Computed values

| crystal | space group | functional | remark | result |
|---|---|---|---|---|
| Cu4Li3NaO4 | #44 | r²SCAN | - | volume of the conventional unit cell 297.4 Å³; number of formula units Z 2 |
| CaMo2O8Pb | #82 | mBEEF | - | volume of the conventional unit cell (24 atoms) 346.2 Å³ |
| NiPd6Bi4Te4 | P3m1 | r²SCAN | - | volume of the conventional unit cell 338.4 Å³; number of atoms in the cell 15 |
| niobium mononitride | #187 | r²SCAN | - | volume of the conventional unit cell (Z = 4) 86.08 Å³; volume per atom 10.76 Å³ |
| BaNb2O3(AsO4)2 | R-3m | r²SCAN | - | volume of the conventional unit cell (hexagonal axes, Z = 3) 746.9 Å³; volume per atom 15.56 Å³ |
| GaPu | #139 | LDA | doubtful: it relaxed to a cell whose proportions differ from the given one's by over 8% | volume of the conventional unit cell 298.3 Å³; number of atoms in the cell 16 |
| anatase-type stannic oxide | #141 | SevenNet-0+D3(BJ) (machine-learned potential) | - | volume of the conventional unit cell (Z = 4) 168.0 Å³; volume per atom 14.00 Å³ |
| tantalum dioxide | #166 | r2SCAN+rVV10 | - | volume of the conventional unit cell (hexagonal axes) 109.0 Å³; number of atoms in the cell 9 |
| MnNb2Te6 | C2/m | r2SCAN+rVV10 | - | volume of the conventional unit cell (18 atoms) 479.9 Å³ |
| CaTe8Ti4 | #166 | r2SCAN+rVV10 | - | volume of the conventional unit cell (hexagonal axes) 1153 Å³; number of atoms in the cell 39 |
| FeMoV6 | #200 | MACE-MPA-0 (machine-learned potential) | - | volume of the conventional unit cell 104.9 Å³; number of formula units Z 1 |
| Ag4Zr | #87 | GGA-PBEsol | - | volume of the conventional unit cell (Z = 2) 174.0 Å³; volume per atom 17.40 Å³ |